We ran r2SCAN on orthorhombic Cu₅RuY₆ in Cmmm, No. 65 and found that its Drude plasma energy ħΩ_p is 4.18 eV, its Fermi-surface rms average of v_F is 4.52 ×10⁵ m/s, its product of resistivity and mean free path is 13.4 ×10⁻¹⁶ Ω m², its min. plasma freq. is 4.03 eV, its maximum Drude plasma frequency is 4.31 eV and its resistivity scaling figure of merit ρλ for the best axis is 12.6 ×10⁻¹⁶ Ω m².
We ran r2SCAN on rhombohedral Ac₄Ce₃LaN₈ in R3̄m, No. 166 and found that its Drude plasma energy ħΩ_p is 2.40 eV, its Fermi-surface rms average of v_F is 2.68 ×10⁵ m/s, its product of resistivity and mean free path is 34.5 ×10⁻¹⁶ Ω m², its min. plasma freq. is 2.30 eV, its maximum Drude plasma frequency is 2.45 eV and its resistivity scaling figure of merit ρλ for the best axis is 32.5 ×10⁻¹⁶ Ω m².
We ran r2SCAN on orthorhombic W₄TaTi in Cmmm, No. 65 and found that its Drude plasma energy ħΩ_p is 5.86 eV, its Fermi-surface rms average of v_F is 5.68 ×10⁵ m/s, its product of resistivity and mean free path is 8.94 ×10⁻¹⁶ Ω m², its min. plasma freq. is 4.42 eV, its maximum Drude plasma frequency is 6.67 eV and its resistivity scaling figure of merit ρλ for the best axis is 7.19 ×10⁻¹⁶ Ω m².
We ran r2SCAN on orthorhombic CoGe₂ in Pnnm, No. 58 and found that its Drude plasma energy ħΩ_p is 4.65 eV, its Fermi-surface rms average of v_F is 7.43 ×10⁵ m/s, its product of resistivity and mean free path is 20.2 ×10⁻¹⁶ Ω m², its min. plasma freq. is 3.53 eV, its maximum Drude plasma frequency is 5.91 eV and its resistivity scaling figure of merit ρλ for the best axis is 13.3 ×10⁻¹⁶ Ω m².
When tetragonal ZnPdRhHf in I4̄m2, No. 119 is calculated with r2SCAN, the Drude plasma energy ħΩ_p is 5.02 eV, the Fermi-surface rms average of v_F is 7.20 ×10⁵ m/s, the product of resistivity and mean free path is 14.3 ×10⁻¹⁶ Ω m², the min. plasma freq. is 2.89 eV, the maximum Drude plasma frequency is 7.68 eV and the resistivity scaling figure of merit ρλ for the best axis is 6.12 ×10⁻¹⁶ Ω m².
We ran r2SCAN on Sc6IrSe2 in P-62m and found that its Drude plasma energy ħΩ_p is 1.82 eV, its Fermi-surface rms average of v_F is 1.64 ×10⁵ m/s, its product of resistivity and mean free path is 27.4 ×10⁻¹⁶ Ω m², its min. plasma freq. is 1.38 eV, its maximum Drude plasma frequency is 2.47 eV and its resistivity scaling figure of merit ρλ for the best axis is 17.1 ×10⁻¹⁶ Ω m².
When orthorhombic AgRhCa in Imma, No. 74 is calculated with r2SCAN, the Drude plasma energy ħΩ_p is 3.76 eV, the Fermi-surface rms average of v_F is 3.79 ×10⁵ m/s, the product of resistivity and mean free path is 14.5 ×10⁻¹⁶ Ω m², the min. plasma freq. is 3.08 eV, the maximum Drude plasma frequency is 4.64 eV and the resistivity scaling figure of merit ρλ for the best axis is 10.9 ×10⁻¹⁶ Ω m².
When MgNi4Zn8 in I4/mmm is calculated with r2SCAN, the Drude plasma energy ħΩ_p is 6.31 eV, the Fermi-surface rms average of v_F is 7.36 ×10⁵ m/s, the product of resistivity and mean free path is 9.44 ×10⁻¹⁶ Ω m², the min. plasma freq. is 4.77 eV, the maximum Drude plasma frequency is 6.95 eV and the resistivity scaling figure of merit ρλ for the best axis is 7.79 ×10⁻¹⁶ Ω m².
When orthorhombic Sn₅La₃ in Cmcm, No. 63 is calculated with r2SCAN, the Drude plasma energy ħΩ_p is 2.45 eV, the Fermi-surface rms average of v_F is 3.09 ×10⁵ m/s, the product of resistivity and mean free path is 27.6 ×10⁻¹⁶ Ω m², the min. plasma freq. is 2.16 eV, the maximum Drude plasma frequency is 2.85 eV and the resistivity scaling figure of merit ρλ for the best axis is 21.3 ×10⁻¹⁶ Ω m².
When cubic Zr₂AgS₄ in Fd3̄m, No. 227 is calculated with r2SCAN, the Drude plasma energy ħΩ_p is 2.70 eV, the Fermi-surface rms average of v_F is 3.36 ×10⁵ m/s and the product of resistivity and mean free path is 24.7 ×10⁻¹⁶ Ω m².
When tetragonal Ga₂Ti₆N in P4/mmm, No. 123 is calculated with r2SCAN, the Drude plasma energy ħΩ_p is 2.22 eV, the Fermi-surface rms average of v_F is 1.88 ×10⁵ m/s, the product of resistivity and mean free path is 20.0 ×10⁻¹⁶ Ω m², the min. plasma freq. is 1.99 eV, the maximum Drude plasma frequency is 2.32 eV and the resistivity scaling figure of merit ρλ for the best axis is 18.1 ×10⁻¹⁶ Ω m².
We ran r2SCAN on tetragonal AuAgZr₂ in P4mm, No. 99 and found that its Drude plasma energy ħΩ_p is 4.32 eV, its Fermi-surface rms average of v_F is 5.24 ×10⁵ m/s, its product of resistivity and mean free path is 14.2 ×10⁻¹⁶ Ω m², its min. plasma freq. is 3.98 eV, its maximum Drude plasma frequency is 4.48 eV and its resistivity scaling figure of merit ρλ for the best axis is 12.9 ×10⁻¹⁶ Ω m².
When Pd13Sb2 in P-1 is calculated with r2SCAN, the Drude plasma energy ħΩ_p is 3.68 eV, the Fermi-surface rms average of v_F is 3.85 ×10⁵ m/s, the product of resistivity and mean free path is 15.2 ×10⁻¹⁶ Ω m², the min. plasma freq. is 3.16 eV, the maximum Drude plasma frequency is 4.09 eV and the resistivity scaling figure of merit ρλ for the best axis is 12.6 ×10⁻¹⁶ Ω m².
We ran r²SCAN+rVV10 on La3PTe2 in Immm and found that its Drude plasma energy ħΩ_p is 3.82 eV, its Fermi-surface rms average of v_F is 6.09 ×10⁵ m/s, its product of resistivity and mean free path is 21.2 ×10⁻¹⁶ Ω m², its min. plasma freq. is 2.92 eV, its maximum Drude plasma frequency is 4.48 eV and its resistivity scaling figure of merit ρλ for the best axis is 16.4 ×10⁻¹⁶ Ω m².
We ran r2SCAN on tetragonal Ga₁₆Ni₃Y₄ in P4/mmm, No. 123 and found that its Drude plasma energy ħΩ_p is 3.60 eV, its Fermi-surface rms average of v_F is 5.46 ×10⁵ m/s, its product of resistivity and mean free path is 23.0 ×10⁻¹⁶ Ω m², its min. plasma freq. is 2.28 eV, its maximum Drude plasma frequency is 4.10 eV and its resistivity scaling figure of merit ρλ for the best axis is 18.1 ×10⁻¹⁶ Ω m².
We ran r2SCAN on TiNi10B3 in Fm-3m and found that its Drude plasma energy ħΩ_p is 2.72 eV, its Fermi-surface rms average of v_F is 2.38 ×10⁵ m/s and its product of resistivity and mean free path is 17.5 ×10⁻¹⁶ Ω m².
When orthorhombic Pt₆La₂SiSb in Pmmn, No. 59 is calculated with r2SCAN, the Drude plasma energy ħΩ_p is 3.33 eV, the Fermi-surface rms average of v_F is 4.90 ×10⁵ m/s, the product of resistivity and mean free path is 24.6 ×10⁻¹⁶ Ω m², the min. plasma freq. is 2.69 eV, the maximum Drude plasma frequency is 3.92 eV and the resistivity scaling figure of merit ρλ for the best axis is 21.3 ×10⁻¹⁶ Ω m².
When BaLaPd4In2 in P-6m2 is calculated with r2SCAN, the Drude plasma energy ħΩ_p is 4.52 eV, the Fermi-surface rms average of v_F is 6.36 ×10⁵ m/s, the product of resistivity and mean free path is 16.1 ×10⁻¹⁶ Ω m², the min. plasma freq. is 2.65 eV, the maximum Drude plasma frequency is 5.21 eV and the resistivity scaling figure of merit ρλ for the best axis is 12.3 ×10⁻¹⁶ Ω m².
We ran r2SCAN on MgIn5Sn in P4/mmm and found that its Drude plasma energy ħΩ_p is 7.31 eV, its Fermi-surface rms average of v_F is 11.4 ×10⁵ m/s, its product of resistivity and mean free path is 11.0 ×10⁻¹⁶ Ω m², its min. plasma freq. is 7.24 eV, its maximum Drude plasma frequency is 7.44 eV and its resistivity scaling figure of merit ρλ for the best axis is 10.8 ×10⁻¹⁶ Ω m².
We ran r2SCAN on Nb2Mo in I4/mmm and found that its Drude plasma energy ħΩ_p is 7.28 eV, its Fermi-surface rms average of v_F is 6.38 ×10⁵ m/s, its product of resistivity and mean free path is 6.48 ×10⁻¹⁶ Ω m², its min. plasma freq. is 6.29 eV, its maximum Drude plasma frequency is 7.74 eV and its resistivity scaling figure of merit ρλ for the best axis is 5.74 ×10⁻¹⁶ Ω m².
When trigonal SnGaPd₄Ba₂ in P3̄m1, No. 164 is calculated with r2SCAN, the Drude plasma energy ħΩ_p is 4.87 eV, the Fermi-surface rms average of v_F is 6.61 ×10⁵ m/s, the product of resistivity and mean free path is 14.8 ×10⁻¹⁶ Ω m², the min. plasma freq. is 0.91 eV, the maximum Drude plasma frequency is 5.92 eV and the resistivity scaling figure of merit ρλ for the best axis is 10.1 ×10⁻¹⁶ Ω m².
We ran r2SCAN on orthorhombic Sn₄CuRhCa₂ in Amm2, No. 38 and found that its Drude plasma energy ħΩ_p is 4.23 eV, its Fermi-surface rms average of v_F is 6.78 ×10⁵ m/s, its product of resistivity and mean free path is 19.5 ×10⁻¹⁶ Ω m², its min. plasma freq. is 3.91 eV, its maximum Drude plasma frequency is 4.52 eV and its resistivity scaling figure of merit ρλ for the best axis is 17.8 ×10⁻¹⁶ Ω m².
When orthorhombic Rh₅NbZr₆ in Immm, No. 71 is calculated with r2SCAN, the Drude plasma energy ħΩ_p is 3.58 eV, the Fermi-surface rms average of v_F is 3.40 ×10⁵ m/s, the product of resistivity and mean free path is 14.3 ×10⁻¹⁶ Ω m², the min. plasma freq. is 3.14 eV, the maximum Drude plasma frequency is 4.02 eV and the resistivity scaling figure of merit ρλ for the best axis is 11.9 ×10⁻¹⁶ Ω m².
We ran r2SCAN on monoclinic ZnNbTi₄ in C2/m, No. 12 and found that its Drude plasma energy ħΩ_p is 2.63 eV, its Fermi-surface rms average of v_F is 2.13 ×10⁵ m/s, its product of resistivity and mean free path is 16.7 ×10⁻¹⁶ Ω m², its min. plasma freq. is 2.30 eV, its maximum Drude plasma frequency is 3.10 eV and its resistivity scaling figure of merit ρλ for the best axis is 12.8 ×10⁻¹⁶ Ω m².